Calculated properties

1. bridgmanite (MgSiO3) [Pnma, no. 62]: DFT-PBEsol unit cell volume (Z = 4) 164.0 Å³
2. o-Zr3N4: r2SCAN+D4 unit cell volume (28 atoms) 345.2 Å³, volume per atom 12.33 Å³
3. NaAgSc2Te4 [P4/mmm, no. 123]: AM05 unit cell volume 208.3 Å³, number of formula units Z 1
4. CaInSn2 [P4/mmm, no. 123]: DFT-r2SCAN unit cell volume (4 atoms) 105.3 Å³, volume per atom 26.33 Å³